Simulation summary

BiCm3O3 (C2/m) by r2SCAN meta-GGA => E_hull 0.0 meV atom⁻¹, atomization energy per atom 5.97 eV per atom, mass density 11.57 g cm⁻³, M_tot 0.00 μB per formula unit, E_form (SOC) -2.772 eV per atom
SrCaGeS4 (P21/m), holes by r2SCAN + SOC => peak relaxation-time-normalized power factor at 300 K 9.4 ×10¹⁰ W/(m K² s), peak relaxation-time-normalized power factor at 600 K 19 ×10¹⁰ W/(m K² s), peak relaxation-time-normalized power factor at 900 K 24 ×10¹⁰ W/(m K² s)
V-Co-Pt compound VCoPt₂ (P4/mmm) by r2SCAN meta-GGA => Drude plasma energy ħΩ_p 4.46 eV, root-mean-square Fermi velocity 3.90 ×10⁵ m/s, ρ·λ 10.6 ×10⁻¹⁶ Ω m², minimum unscreened plasma frequency 4.14 eV, maximum plasma energy ħω_p 4.61 eV, figure of merit ρλ along the optimal transport axis 10.3 ×10⁻¹⁶ Ω m²
barium magnesium gallium germanide (Ba₂MgGa₄Ge₃) (P4̄m2) by r2SCAN meta-GGA => mean Bader charge on barium atoms 1.22 e, mean Bader charge on magnesium atoms 1.37 e, mean Bader charge on gallium atoms -0.44 e, mean Bader charge on germanium atoms -0.69 e